Simulation summary

With DFT (r2SCAN), we obtain for YCrAl₁₁ (space group C2/m) a total magnetic moment of 0.00 μB per formula unit.